Sr3Zn6Al3PbGe2 (Fmm2) was studied in PET-OMat-S (machine-learned potential), where its cell volume (Z = 4) equals 1324 Å³ and its volume per atom equals 22.06 Å³.
Cd3Pt4Al (I4/mmm) was studied in r²SCAN, where its unit cell volume (Z = 2) equals 261.8 Å³.
CoLaNSi (P4/nmm) was studied in r²SCAN, where its unit-cell volume (Z = 2) equals 142.5 Å³.
Within SevenNet-l3i5 (machine-learned potential), LuBiO4 (C2/c) is found to have a unit cell volume (24 atoms) of 312.5 Å³.
thallium copper tantalum selenide (Tl2CuTaSe4) (Fddd) was studied in PBE, where its unit cell volume equals 1954 Å³ and its number of formula units Z equals 8.
HfTi4Mn (C2/m) was studied in HSE06, where its volume of the unit cell equals 199.7 Å³ and its number of formula units Z equals 2.
Within r²SCAN, the Ta-Mn compound Ta4Mn (R-3m) is found to have a cell volume (hexagonal axes) of 247.0 Å³ and a number of atoms in the cell of 15.
lutetium gold oxide (LuAuO) (P4/nmm) was studied in r²SCAN, where its unit-cell volume (Z = 2) equals 101.3 Å³.